* Zr3Mn in P4/mmm: r2SCAN meta-GGA Zr 4d projected DOS at the Fermi level (states/eV per Zr atom) 0.92, Mn 3d projected DOS at the Fermi level (states/eV per Mn atom) 0.50
* Ru₂MgSb₂ in I4/mmm: r2SCAN meta-GGA Ru 4d projected DOS at the Fermi level (states/eV per Ru atom) 0.47, Sb 5s projected DOS at the Fermi level (states/eV per Sb atom) 0.043, Sb 5p projected DOS at the Fermi level (states/eV per Sb atom) 0.18